| Crystal | Theory | E_f [eV/atom] |
|---|---|---|
| NASICON-type AgZr2(PO4)3 | r2SCAN | -2.75 |